Computed values

| formula | symmetry | system | functional | photodiode bandwidth [GHz] | quantum efficiency at 850 nm [%] | bandwidth-efficiency product [GHz] | saturation current density [A/cm²] |
|---|---|---|---|---|---|---|---|
| monoclinic InAsSe | C2/m, No. 12 | wavelength: 850, thickness: 600, diameter: 5, bias: 1.2, gap: HSE06, bands: hse06 | a photodiode's simulation (drift-diffusion, with HSE06's gap and carriers and r2SCAN+rVV10's spectrum) | 33.40 | 85 | 28.30 | 11525.2 |